{"compound": "AgSbTe", "space_group": "P-1", "method": "r²SCAN+rVV10", "net magnetic moment μ [μB per atom]": 0.00}
{"compound": "LaVGe", "space_group": "P4/nmm", "method": "DFT (r2SCAN)", "net magnetic moment μ [μB per atom]": 0.00}
{"compound": "titanium(III) oxyfluoride (TiOF)", "space_group": "P21/c", "method": "DFT-PBEsol", "net magnetic moment μ [μB per atom]": 0.00}
{"compound": "Ti3MoN", "space_group": "Pm-3m", "method": "DFT (r2SCAN)", "net magnetic moment μ [μB per atom]": 0.00}